Calculated properties

Tl2GeSe3 (No. 2) by r2SCAN+rVV10 and r2SCAN -> wavenumber of the most intense infrared band 257 cm⁻¹, integrated intensity of the strongest infrared absorption band 272 km/mol, ΣI_IR 1041 km/mol, maximum polar-mode LO frequency ω_LO 313 cm⁻¹